Simulation summary

Formula	Symmetry	Case	Method	Remark	Result
CoAg$_{2}$CaF$_{6}$	P2$_{1}$/c	-	r²SCAN+U shifted to the HSE06 gap	-	optical absorption edge at 1 μm⁻¹ (direct transitions only) 4.28 eV; calculated absorption onset energy minus bandgap 1.12 eV; optical absorption edge at 10 μm⁻¹ (direct transitions only) 6.43 eV; direct-transition absorption coefficient α(589 nm) 0.00 per μm; photovoltaic efficiency limit of a 0.5 μm film from direct optical transitions 0.1 %
Sr$_{3}$P$_{4}$	Fdd2	Se on the P site ($\mathrm{Se_{P}}$), site 16b, x/a = 0.09, y/b = 0.17, z/c = 0.99	r²SCAN+rVV10 with HSE06 band edges	-	zero-phonon transition energy for electron capture by the q = +1 defect 0.91 eV; relaxation energy E$_{rel}$ (electron capture, initial charge +1) 0.62 eV; mean phonon energy ħω for electron capture at q = +1 21 meV; lower limit on the Huang–Rhys factor for electron capture by a center of charge +1 30.3; classical energy barrier to non-radiative electron capture by the defect in charge state +1 0.03 eV
K2GeSe3	P-1	holes	HSE06+SOC	-	peak thermoelectric power factor per relaxation time at room temperature 11 ×10¹⁰ W/(m K² s); peak thermoelectric power factor per relaxation time at 600 K 16 ×10¹⁰ W/(m K² s); peak thermoelectric power factor per relaxation time at 900 K 16 ×10¹⁰ W/(m K² s)
Ca2Ga0.714Al1.286O5	Ima2	random alloy	HSE06	-	calculated VBM–CBM gap 4.83 eV
Zn$_{3}$PdCa$_{2}$	R$\bar{3}$m	-	r²SCAN	-	absorptive part of the interband relative permittivity at 0.5 eV 81; absorptive part of the interband relative permittivity at 0.75 eV 51; absorptive part of the interband relative permittivity at 1 eV 25; absorptive part of the interband relative permittivity at 1.25 eV 16; absorptive part of the interband relative permittivity at 1.5 eV 13; absorptive part of the interband relative permittivity at 2 eV 9.9
IrP$_{2}$O$_{5}$	C2/m	-	r²SCAN+rVV10	-	net magnetic moment μ 0.00 μ_B/atom
CdBaSb$_{2}$	I4/mmm	free holes	r²SCAN+SOC	The undoped crystal's own electrons and holes change the coefficient by 10 μV/K or more up to 10²⁰ per cm³ at 300 K, up to 10²¹ at 600 K and up to 10²¹ at 900 K, and the second set's often at heavier doping and lower temperature too. Those values, of which some even have their sign reversed, hang on the overlap, and on giving electrons and holes the same relaxation time. r2SCAN can close a real gap	thermopower S with 1e+19 carriers/cm³ at 600 K -27 μV K⁻¹; thermopower S with 1e+20 carriers/cm³ at 600 K -13 μV K⁻¹
Ho3CuSiS7	P63	-	r²SCAN	signs depend on the cell's orientation	second-harmonic generation coefficient d33 6.06 pm/V; second-harmonic generation coefficient d31 0.62 pm/V
FeCo4Pd	P6/mmm	-	PET-OMat-S (machine-learned potential)	-	V/N 12.0 Å3/atom
orthorhombic Nb$_{3}$B$_{4}$ (001) on tetragonal CsAuCl$_{3}$ (001)	-	-	r²SCAN+rVV10 with HSE06 band edges	this method failed a lab check: a barrier's change between two metals on one substrate	E$_{c}$ − E$_{F}$ at the interface -0.184 eV; E$_{F}$ − E$_{v}$ at the interface 1.02 eV
Ag$_{2}$Sr$_{3}$Si$_{4}$	C2/m	-	r²SCAN	-	ω$_{p}$ 3.04 eV; rms Fermi velocity ⟨v_F²⟩^(1/2) 4.48 ×10⁵ m/s; product of electrical resistivity ρ and carrier mean free path λ 27.0 ×10⁻¹⁶ Ω m²; ω$_{p}$,min 1.66 eV; maximum plasma frequency 4.22 eV; electrical resistivity times electron mean free path (ρ·λ) for transport along the best axis 15.5 ×10⁻¹⁶ Ω m²
SnFe$_{3}$Nb$_{2}$	P6$_{3}$/mmc	-	r²SCAN	-	resistivity × MFP, worst axis 32.1 ×10⁻¹⁶ Ω m²